Simulation summary

With r2SCAN, we obtain for monoclinic AuAgO2 (#12) (temperature: 300) a max. principal κ_L (300 K, BTE, r2SCAN) of 23.27 W/(m K), a κ_L (avg., isotopically pure, 300 K, r2SCAN-BTE) of 10.08 W/(m K), a four-phonon contribution to the total scattering rate of heat-carrying phonons at room temperature (BTE, r2SCAN) of 21.9 %, a cutoff MFP giving half of the total lattice thermal conductivity at room temperature by the BTE with the r2SCAN meta-GGA of 18.8 nm, a lattice thermal conductivity along the a axis at room temperature from the Boltzmann transport equation with r2SCAN of 1.72 W/(m K) and a b-axis lattice thermal conductivity at room temperature from the Boltzmann transport equation with r2SCAN of 23.27 W/(m K).
Calculations on rhombohedral PtIr (#166) with r2SCAN yield a net magnetic moment μ of 0.00 μB/atom.
Calculations on monoclinic W2CoYO8 (#3) with r²SCAN+U yield a magnitude of m_s(Co) with SOC of 2.56 μ_B.
With HSE06, we obtain for a Si-on-O antisite in a-Hf18.18Si18.18O45.45N18.18 (remark: this method missed its lab check in oxides; a learned potential made the glass) a σ[ε_vert(+2→+1) − E_VBM] over sites of 0.19 eV, a σ[ε_vert(+1→+2) − E_VBM] over sites of 0.72 eV, a σ[ε_vert(+1→0) − E_VBM] over sites of 0.40 eV, a σ[ε_vert(0→+1) − E_VBM] over sites of 0.72 eV, a σ[ε_vert(-1→0) − E_VBM] over sites of 0.57 eV and a σ[ε_vert(-2→-1) − E_VBM] over sites of 0.44 eV.
Calculations on holes in YNb3S6 (P63/mcm) with r²SCAN + spin-orbit coupling (remark: The undoped crystal's own electrons and holes change the coefficient by 10 μV/K or more up to 10¹⁸ per cm³ at 600 K and up to 10¹⁹ at 900 K, and the second set's often at heavier doping and lower temperature too. Those values hang on the gap, and on giving electrons and holes the same relaxation time. r2SCAN usually makes a gap too narrow. HSE06 gives these bands a gap of 0.85 eV) yield a maximum power factor per unit relaxation time (PF/τ) at room temperature of 4.4 ×10¹⁰ W/(m K² s), a maximum power factor per unit relaxation time (PF/τ) at 600 K of 16 ×10¹⁰ W/(m K² s) and a maximum power factor per unit relaxation time (PF/τ) at 900 K of 30 ×10¹⁰ W/(m K² s).
Calculations on orthorhombic Ga4RhRu3 (#47) with r2SCAN yield an EFG tensor eigenvalue V_zz for Rh of 3.24 ×10²¹ V/m² and an EFG asymmetry parameter η at the Rh site of 0.20.
With r²SCAN + spin-orbit coupling, we obtain for rhombohedral PaKSb2 (#166) a spin splitting of the valence band of 0.00 meV, a linear-in-k valence-band spin-splitting parameter of 0.00 eV Å, a conduction-band spin splitting of 0.00 meV and a conduction band spin splitting parameter α_c of 0.00 eV Å.
Calculations on tetragonal Pd2Ag2Ca3Sr (#115) with SOGGA (remark: doubtful: it includes the strain energy of another functional's geometry) yield a heat of formation of -0.35 eV atom⁻¹.
Calculations on tetragonal Pd4CaSr2Sb3 (#115) with r2SCAN yield a mean interband ε″ (800–2500 nm) of 21.
With HSE06 + spin-orbit coupling, we obtain for mobile holes (h⁺) in galena (lead sulfide) a highest power factor normalised by the relaxation time at room temperature with a Seebeck coefficient of magnitude no less than 100 microvolts per K of 4.6 ×10¹⁰ W/(m K² s) and a highest power factor normalised by the relaxation time at 600 K with a Seebeck coefficient of magnitude no less than 100 microvolts per K of 16 ×10¹⁰ W/(m K² s).
Calculations on a complex of a native Si interstitial and a Te substitutional in silicon with HSE06 (remark: the host may rearrange around Te_Si–Si_i(0)) yield an E_b (energy released on pairing) for Fermi level at the valence band maximum of -0.77 eV, an E_b (energy released on pairing) for Fermi level in the middle of the gap of 1.52 eV, an E_b (energy released on pairing) for Fermi level at the conduction band minimum of 2.24 eV and an E_b (energy released on pairing) for neutral pair from neutral constituents of 2.29 eV.
With PBEsol, we obtain for tetragonal PtNi2Ti (#123) an average electron speed at the Fermi level of 2.391 10⁵ m/s.
Calculations on P-6m2 MoP(10-10) on Fm-3m Rb2PbCl6(100) with r²SCAN+rVV10 (remark: this method failed a lab check: work of separation) yield a work of separation of 0.22 J/m2.
With HSE06, we obtain for orthorhombic Zn2SrO3 (#36) an atomic volume of 14.3 Å³ per atom.
Calculations on Hf5Rh2In4 (Pbam) with r2SCAN yield a Hf 5d partial density of states at the Fermi level per eV per Hf atom of 0.29, a Rh 4d partial density of states at the Fermi level per eV per Rh atom of 0.20, an In 5s partial density of states at the Fermi level per eV per In atom of 0.016 and an In 5p partial density of states at the Fermi level per eV per In atom of 0.11.
With HSE06, we obtain for orthorhombic VZrHf2N4 (#47) a heat of formation of -1.71 eV atom⁻¹.
Calculations on Ca2Mg2GeSi (P4mm) (at 600 K) with r2SCAN yield an upper cut-off frequency enclosing 50% of the integrated spectral thermal conductivity κ(ω) for 100 nm grains of 84 1/cm and an upper cut-off frequency enclosing 90% of the integrated spectral thermal conductivity κ(ω) for 100 nm grains of 194 1/cm.
With PBEsol, we obtain for Sn3Ge5S8 (Cm) (Cm order with 38% unlike pairs) an atomic volume of 20.8 Å³ per atom.
Calculations on Rb2ZnGeSe4 (I-42m) (at 300 K) with r²SCAN+rVV10 yield a phonon thermal conductivity of 1.9 W/(m K), an isotopically pure κ_ph of 1.9 W/(m K), a lattice thermal conductivity at a grain size of 100 nm of 1.5 W/(m K), a lattice thermal diffusivity α_L of 1.3 mm²/s, an isochoric volumetric heat capacity of 1.44 MJ/(m³ K) and a heat-capacity-weighted mean anharmonic linewidth relative to frequency (%) of 2.2.
Calculations on tetragonal strontium selenate (#141) with r2SCAN yield a calculated direct band gap of 4.56 eV.
Calculations on trigonal TiHfP2 (#164) with r2SCAN yield an atomic volume of 16.8 Å³ per atom.
Calculations on trigonal MoWTa2C4 (#156) with HSE06 yield an electronic density of states near the Fermi level (within about 0.2 eV) of 0.515 states/eV per atom.
With r²SCAN shifted to the HSE06 gap, we obtain for LaF3 (Pnma) a RI (long-wavelength limit) of 1.57, an electronic dielectric constant of 2.46, a refractive index at a wavelength of 589 nm of 1.58, an optical birefringence (λ → ∞) of 0.023, an optical birefringence at 589 nm of 0.024 and an Abbe number of 100. Experiment gives LaF3 (tysonite, P-3c1) a refractive index of 1.6 (single crystal).
Calculations on triclinic CrPd2O6 (#2) (at 300 K) with r²SCAN+rVV10 yield an upper cut-off frequency enclosing 50% of the integrated spectral thermal conductivity κ(ω) for 100 nm grains of 120 1/cm and an upper cut-off frequency enclosing 90% of the integrated spectral thermal conductivity κ(ω) for 100 nm grains of 242 1/cm.
With r2SCAN, we obtain for orthorhombic GaNi6Fe5 (#71) a d ln M/d ln V of 0.60 and a bulk modulus of 185 GPa.
Calculations on Li2TlPdBr6 (P-1) with r²SCAN+rVV10 shifted to the HSE06 gap yield a calculated energy difference ΔE (absorption onset minus band gap) of 0.16 eV, an energy at which direct absorption first reaches 10 per micrometre of 1.53 eV, an optical absorption coefficient for vertical transitions at a wavelength of 589 nm of 8.1 per μm and an ideal solar conversion efficiency of a 0.5 micron thick PV cell without phonon-assisted absorption of 26.0 %.
Calculations on FrPbI2Br (P4/mmm) with r²SCAN+rVV10 shifted to the HSE06 gap yield a refractive index at 589 nm (E ⊥ c) of 2.75 and a n (E ∥ c, λ = 589 nm) of 2.40.
Calculations on orthorhombic SmCsGeSe4 (#19) with r²SCAN+rVV10 yield an EFG tensor eigenvalue V_zz for Cs of 6.12 ×10²¹ V/m², an EFG asymmetry parameter η at the Cs site of 0.27, a Cs quadrupolar coupling constant C_Q (absolute value) of 0.507 MHz, a highest Cs NQR frequency of 0.108 MHz, an EFG tensor eigenvalue V_zz for Ge of -2.21 ×10²¹ V/m² and an EFG asymmetry parameter η at the Ge site of 0.83.
Calculations on monoclinic NbCr3Ag2S8 (#5) with r2SCAN yield an elastic stiffness C11 of 124 GPa, an elastic stiffness C12 of 66.7 GPa, an elastic stiffness C13 of 61.4 GPa, an elastic stiffness C22 of 121 GPa, an elastic stiffness C23 of 63.2 GPa and an elastic stiffness C33 of 131 GPa.
Calculations on mobile holes (h⁺) in monoclinic niobium oxide diiodide (#5) with r²SCAN + spin-orbit coupling (remark: The undoped crystal's own electrons and holes change the coefficient by 10 μV/K or more up to 10¹⁹ per cm³ at 900 K, and the second set's often at heavier doping and lower temperature too. Those values, of which some even have their sign reversed, hang on the gap, and on giving electrons and holes the same relaxation time. r2SCAN usually makes a gap too narrow. HSE06 gives these bands a gap of 1.61 eV) yield a Seebeck coefficient at 600 K and a carrier concentration of 1e+18 cm⁻³ of 738 μV K⁻¹, a Seebeck coefficient at 600 K and a carrier concentration of 1e+19 cm⁻³ of 542 μV K⁻¹, a Seebeck coefficient at 600 K and a carrier concentration of 1e+20 cm⁻³ of 344 μV K⁻¹ and a Seebeck coefficient at 600 K and a carrier concentration of 1e+21 cm⁻³ of 150 μV K⁻¹.
With r²SCAN + spin-orbit coupling, we obtain for tetragonal Al4Fe5W (#123) a magnetocrystalline anisotropy constant of 2.32 MJ/m³ and a MAE of 0.37 meV per magnetic atom.
With r²SCAN+rVV10, we obtain for hexagonal Ce2RbSe3 (#194) an average net Bader charge per Rb atom of 0.78 e, an average net Bader charge per Ce atom of 1.67 e and an average net Bader charge per Se atom of -1.37 e.